Calculated properties

compound; symmetry; method; remark; result
Bi3FeMo2O12; C2/c; r2SCAN+U; -; "volume of the unit cell 995.8 Å³; number of atoms in the cell 72"
PbO2; Pnnm; r2SCAN; -; volume of the unit cell (6 atoms) 84.84 Å³
CdTe; -; PBE; -; volume of the unit cell (8 atoms) 286.9 Å³
Mn5Ti7O16; P-1; r2SCAN+U; -; "volume of the unit cell 650.2 Å³; number of formula units Z 2; volume per atom 11.61 Å³"
HfTiB4; P6/mmm; r2SCAN; -; "volume of the unit cell 55.23 Å³; number of formula units Z 1"
K2LiCrCl6; P-3m1; r2SCAN+U+rVV10; -; volume of the unit cell (Z = 1) 236.0 Å³
cerussite (PbCO3); Pnma; MACE-MPA-0 (machine-learned potential); -; "volume of the unit cell 287.2 Å³; number of formula units Z 4"
wurtzite LiCl; -; optB86b-vdW; -; volume of the unit cell (Z = 2) 81.48 Å³
LaTiSbO6; P312; r2SCAN+U; -; volume of the unit cell (9 atoms) 122.9 Å³
Fe3Al5; P4/mmm; r2SCAN; -; "volume of the unit cell 97.81 Å³; number of formula units Z 1"
LaPd; Cmcm; r2SCAN; -; "volume of the unit cell 205.1 Å³; number of atoms in the cell 8; volume per atom 25.63 Å³"
Sr3ScAlP4; C2; r2SCAN; -; volume of the unit cell (36 atoms) 950.4 Å³
RuCuZnSn; F-43m; HSE06; -; volume of the unit cell (Z = 4) 239.3 Å³
In4Al3NP6; R3m; PBEsol; -; "volume of the unit cell (hexagonal axes) 912.9 Å³; number of formula units Z 3; volume per atom 21.74 Å³"
Ba3As2P4N8O6; P-1; HSE06; -; "volume of the unit cell 316.5 Å³; number of formula units Z 1"
Cu2Co3PtAl2; Pmmm; PBEsol; doubtful: it relaxed to a cell whose proportions differ from the given one's by over 8%; "volume of the unit cell (8 atoms) 95.38 Å³; volume per atom 11.92 Å³"
Fr2Ni3Te4; Fmmm; PBEsol; -; volume of the unit cell (36 atoms) 1120 Å³
BaPtSn3; I4mm; r2SCAN; -; volume of the unit cell (Z = 2) 271.9 Å³
WO2(SeO3); Cc; r2SCAN; -; "volume of the unit cell 390.6 Å³; number of formula units Z 4"
NaCaYCl6; P-31c; r2SCAN+rVV10; -; "volume of the unit cell (18 atoms) 487.6 Å³; volume per atom 27.09 Å³"
Zr4N3; R-3m; SOGGA; -; "volume of the unit cell (hexagonal axes, Z = 3) 282.7 Å³; volume per atom 13.46 Å³"
NiPd6Cu; C2/m; r2SCAN; -; "volume of the unit cell 226.4 Å³; number of formula units Z 2"
MgTaBO5; C2/c; PBE; -; volume of the unit cell (Z = 4) 339.5 Å³
NbMoCSi; P3m1; PBE; -; "volume of the unit cell 53.35 Å³; number of formula units Z 1"